Calculated properties

| Crystal | Space group | Method | Remark | Result |
|---|---|---|---|---|
| Al<sub>2</sub>GaAs<sub>2</sub>Sb | Imm2, no. 44 | PBEsol | doubtful | static dielectric constant 13.8 |
| IrCs<sub>4</sub>O<sub>5</sub> | I4, no. 79 | r²SCAN | - | hole mass (in the ab plane) 38 m_e; hole mass (along c) 23 m_e |
| I<sub>3</sub>BrCl<sub>4</sub> | Pm, no. 6 | r2SCAN+D3(BJ) | - | calculated band gap 1.72 eV |
| Tl3Fe2Br8 | P1 | r2SCAN+U+rVV10 | - | energy above hull 62 meV/atom; density 5.26 g/cm³; formation energy with spin-orbit coupling -0.758 eV/atom |